First-principles data

[PBEsol+DMFT] Ti6PtGa (space group Pm-3, no. 200): maximum long-time d-shell magnetic moment in the paramagnetic phase = 0.237 Bohr magnetons, largest instantaneous d-shell moment m_inst = 1.655 Bohr magnetons, mass enhancement factor = 1.225